Within DFT-HSE06, NiSi (space group Pmmn) is found to have a lowest optical phonon frequency at Γ (imaginary shown as negative) of 184.8 1/cm.
Within DFT-r2SCAN, Zn2MoO4(TeO3) (space group P2_1, No. 4) (at 300 K) is found to have a percentage ratio of third-order to harmonic forces under classical thermal sampling of 15, a percent of heat-carrying phonon scattering due to four-phonon processes of 16 and a percentage contribution of tunneling to thermal conductivity of 26.
Within DFT-r2SCAN, Sr3GeO5 (space group P-43m, No. 215) is found to have a Ge 4s orbital occupancy per atom of 0.5, an occupied Ge 4s band centre relative to the VBM of -7.04 eV, a Ge 4p orbital occupancy per atom of 1.0, an occupied Ge 4p band centre relative to the VBM of -4.33 eV, an O 2p orbital occupancy per atom of 5.2 and an occupied O 2p band centre relative to the VBM of -2.31 eV.
ScZn2In (space group Cmcm, No. 63) was studied in DFT-r2SCAN, where its EFG tensor eigenvalue V_zz for Sc equals -0.51 ×10²¹ V/m², its electric field gradient asymmetry η at the scandium nucleus equals 0.80, its magnitude of e²qQ/h at the Sc site equals 2.73 MHz, its highest ν_NQR(Sc) equals 0.544 MHz, its EFG tensor eigenvalue V_zz for Zn equals 3.08 ×10²¹ V/m² and its electric field gradient asymmetry η at the zinc nucleus equals 0.17.
Within DFT-HSE06, CsOsIrP2 (space group I-4m2) is found to have a computed energy band gap of 0.00 eV.
FeVO4 (space group F222, No. 22) (on the lattice of FeNbO4) was studied in PET-OMat-S (machine-learned potential), where its max. Γ phonon freq. (computed cell) equals 657.5 1/cm.
DyRh2Zn20 (space group Fd-3m, No. 227) was studied in DFT-r2SCAN, where its DOS at the Fermi level equals 0.24 per eV per atom.
Ag9Al2Sn (space group P4/mmm, No. 123) was studied in DFT-r2SCAN, where its mean ε2 over 800–2500 nm (interband only, no Drude term) equals 30.
Within r2SCAN+rVV10, La4Sb3Te (space group P2/c) is found to have a DOS at the Fermi level of 0.30 per eV per atom.
InAl2GaBAs5 (space group Cm, No. 8) was studied in DFT-r2SCAN, where its V/N equals 21.8 A^3/atom.
Within HSE06+SOC, holes in CdGaSbTe (space group R3m) is found to have a thermopower at 600 K for a doping level of 1e+18 cm⁻³ of 440 uV/K, a thermopower at 600 K for a doping level of 1e+19 cm⁻³ of 282 uV/K and a thermopower at 600 K for a doping level of 1e+20 cm⁻³ of 141 uV/K.
The (11-26) surface plane of NiAl2GeO6 (space group R3, No. 146) was studied in DFT-r2SCAN, where its surface energy equals 1.93 J m-2.
A neutral native Nb interstitial in Nb3SnS6 (space group P6_322, No. 182) (40-atom cell, from the pure elements) was studied in DFT-HSE06 (remark: doubtful: it includes the strain energy of another functional's geometry), where its defect formation enthalpy ΔH_f equals 1.03 eV.
Within DFT-HSE06, SrCe2PuAs4 (space group P2/m, No. 10) is found to have a computed energy band gap of 0.00 eV.
Within r2SCAN+D3, glassy As0.45Sb0.13Te0.42 (remark: a learned potential made the glass) is found to have a formation energy E_f of 0.084 eV per atom.
Within r2SCAN+SOC, CaSn2O4 (space group Imma, No. 74) is found to have a thermoelectric power of the undoped crystal at 900 K of -235 uV/K.